Calculated properties

NaSbP<sub>2</sub>Se<sub>6</sub> (R3, rhombohedral); r2SCAN+rVV10; magnetic moment: 0.00 μB per formula unit
CdTi<sub>2</sub>C MAX phase; DFT (PBEsol); net moment: 0.00 μB/formula unit